Experiment gives Mg2Ge (Fm-3m) a linear thermal expansion coefficient of 15 10⁻⁶/K (300 K), a Grüneisen parameter of 1.38 (high-temperature value, thermal expansion), a heat capacity of 16.62 cal/(mol K) (298 K) and a standard entropy of 20.67 cal/(mol K) (298 K). PET-OMAD-S (machine-learned potential) gives antifluorite dimagnesium germanide (Mg2Ge) a lowest optical phonon at the zone centre (negative if imaginary) of 209.8 cm⁻¹, a mean linear thermal expansion coefficient at 300 K of 20.59 10⁻⁶/K, a mean Grüneisen parameter at 300 K of 1.677, a heat capacity at constant pressure at 300 K of 71.82 J/(mol K) and an entropy at 298.15 K of 91.77 J/(mol K).

PET-OMAD-S (machine-learned potential) predicts that cubic CaCd2La [Fm-3m, no. 225] has a lowest optical phonon at the zone centre (negative if imaginary) of 67.20 cm⁻¹, a mean linear thermal expansion coefficient at 300 K of 15.45 10⁻⁶/K, a mean Grüneisen parameter at 300 K of 1.352, a heat capacity at constant pressure at 300 K of 99.76 J/(mol K) and an entropy at 298.15 K of 192.12 J/(mol K).